* Cu3GeTa3O11 (R-3c, #167): r2SCAN+U ΔH_f -2.3 eV/atom
* Ba16Pt3Ag5 (Cm, #8): r2SCAN ΔH_f -0.4 eV/atom
* Sr2AuSi3 (Fmmm, #69): r2SCAN ΔH_f -0.7 eV/atom
* Ca3IrN (Cmcm, #63): r2SCAN ΔH_f -0.6 eV/atom
* C4H12Cl6O4Ta2 (P-1, #2): r2SCAN+D3(BJ)-ATM ΔH_f -1.0 eV/atom
* Cs4OsO4 (I4/m, #87): r2SCAN ΔH_f -1.4 eV/atom
* Mn7C (Cmcm, #63): r2SCAN ΔH_f 0.1 eV/atom
* Pd2Se3 (Pmmn, #59): r2SCAN+rVV10 ΔH_f -0.3 eV/atom
* LaCoHf2N4 (Immm, #71): r2SCAN ΔH_f -1.6 eV/atom
* Ca3Ni7Al2 (R-3m, #166): r2SCAN ΔH_f -0.3 eV/atom
* ordered GaAs0.25Sb0.75 (P3m1, #156): LAK (remark: doubtful: it includes the strain energy of another functional's geometry) ΔH_f -0.3 eV/atom
* La2Co2Ge (R-3m, #166): PBEsol ΔH_f -0.3 eV/atom